{"formula": "AlB2-type hafnium diboride", "sg": "P6/mmm", "xc": "DFT-PBE", "magnetic moment [μB/formula unit]": 0.00}